DFT results

InSn2Y2 (No. 127) was studied in r2SCAN, where its electronic DOS at the Fermi energy equals 0.49 per eV per atom.
Cl8CsPa2 (No. 2) was studied in r²SCAN+rVV10, where its valence band edge splitting ΔEv between spin channels equals 3.82 eV and its CBM offset between the two spin channels equals 0.85 eV.